DFT results

Compound; Space group; Method; Result
ReCoB; Pnma; r2SCAN; "nearest neighbours (Co–B) 2.05 Å; nearest neighbours (Re–B) 2.34 Å"
beta-Ta2H; -; r2SCAN; "electrons per atom (filled shells, Ta 5d) 4.0; band centre from the Fermi level (filled shells, Ta 5d) -1.96 eV; electrons per atom (filled shells, H 1s) 1.1; band centre from the Fermi level (filled shells, H 1s) -7.21 eV"
ScHfSn4; Amm2; r2SCAN; states at the Fermi level 0.33 per eV per atom
Cs2V5O13; I4mm; r²SCAN+U and HSE06; static dielectric constant 6
NiZrSnS3; Cmcm; r²SCAN+rVV10; "permittivity at 633 nm (ε1) 13; permittivity at 633 nm (ε2) 19"
Sc2Rh3Zn2; C2/m; r2SCAN; "width of hyperbolic range 0.00 eV; mean interband ε2 from 800 to 2500 nm 40"
LaZnAl11O19; P63mc; r2SCAN; "electronic permittivity 3.31; ionic permittivity 9.17; refractive index 1.82; birefringence 0.003; reflectance below the gap 0.084; electronic polarisability 31.0 Å³ per formula unit"
Li2NiSn(PO4)2; P21/m; r²SCAN+U; formation energy -2.2 eV per atom